DFT results

Formula  Symmetry  Method  Unit cell volume [Å³]  Number of formula units Z  Volume per atom [Å³]
TaCo4Ga3  I4/mmm  r²SCAN  196.8  2  12.30